According to SevenNet-0 (machine-learned potential), Y3Fe5O12 (Ia-3d, cubic) has a unit cell volume of 1980 Å³ and a number of atoms in the cell of 160.